Computed values

[PET-OMAD-S (machine-learned potential)] ScGa2AlN4 (space group Cmmm): conventional cell volume = 153.7 Å³, number of formula units Z = 2
[SCAN] Se2Ti (space group P42/mnm, no. 136): cell volume (6 atoms) = 136.0 Å³
[r²SCAN+rVV10] In2Rb2Ru8Sn5Ta3 (space group P4/mmm, no. 123): cell volume (20 atoms) = 376.0 Å³, volume per atom = 18.80 Å³
[PET-OMat-S (machine-learned potential)] PbCdSnS3 (space group P3m1): unit-cell volume = 145.4 Å³, number of formula units Z = 1, volume per atom = 24.23 Å³
[PET-OMAD-S (machine-learned potential)] Cd4HgS5 (space group P63mc, no. 186): unit cell volume = 497.2 Å³, number of formula units Z = 2
[PBE] fluorite-type CoSi2: unit cell volume (Z = 4) = 153.7 Å³, volume per atom = 12.81 Å³
[PET-OMat-S (machine-learned potential)] BaFe2H6 (space group P6/mmm, no. 191): unit cell volume (Z = 1) = 92.94 Å³
[LDA] Hg2Mg2P4Sr3 (space group P-3m1, no. 164): unit-cell volume (11 atoms) = 256.5 Å³
[PET-MAD-S 1.6 (machine-learned potential)] Al5AsN2Sb2 (space group Cm, no. 8): volume of the unit cell = 369.2 Å³, number of formula units Z = 2
[HSE06] Au3V (space group R-3m, no. 166): unit cell volume (hexagonal axes) = 209.9 Å³, number of atoms in the cell = 12
[r²SCAN+rVV10] Gd2NCl2 (space group P-3m1): volume of the conventional unit cell (Z = 1) = 105.6 Å³
[vdW-DF3-opt2] KCdF3 (space group R-3c): volume of the unit cell (hexagonal axes) = 491.1 Å³, number of formula units Z = 6, volume per atom = 16.37 Å³
[r2SCAN] SrZnAl2S5 (space group P21212): cell volume V = 1646 Å³, number of formula units Z = 8
[PBE+D3(BJ)] β-GaS: cell volume (8 atoms) = 172.5 Å³
[PET-OMat-S (machine-learned potential)] InIrLi2 (space group I4/mmm, no. 139): unit cell volume (Z = 2) = 125.4 Å³
[PBEsol] Be3Cd2Se7Zn2 (space group R3m, no. 160): volume of the unit cell (hexagonal axes, Z = 3) = 903.4 Å³, volume per atom = 21.51 Å³
[HSE06] As3In5P2 (space group I-4m2, no. 119): conventional cell volume = 546.7 Å³, number of formula units Z = 2, volume per atom = 27.33 Å³
[rSCAN] AlB2-type TaB2 (space group P6/mmm): unit cell volume = 27.38 Å³, number of atoms in the cell = 3, volume per atom = 9.128 Å³
[rev-vdW-DF2] NbSe4W (space group Cm, no. 8): cell volume V (Z = 2) = 253.0 Å³, volume per atom = 21.09 Å³
[PET-OMat-S (machine-learned potential)] CdHg2Te5Zn2 (space group Cm, no. 8): cell volume = 673.1 Å³, number of atoms in the cell = 20
[r2SCAN] AuMg2Sc (space group F-43m, no. 216): unit cell volume = 306.4 Å³, number of atoms in the cell = 16
[HSE06+D3] beta-InSe (space group P63/mmc, no. 194): volume of the conventional unit cell = 226.3 Å³, number of formula units Z = 4
[PET-OMat-S+D3(BJ) (machine-learned potential)] As3GaIn2 (space group P3m1, no. 156): unit cell volume (12 atoms) = 320.7 Å³, volume per atom = 26.73 Å³
[r²SCAN+U] Bi2NiO6Ti (space group Pc, no. 7): volume of the unit cell (Z = 2) = 250.6 Å³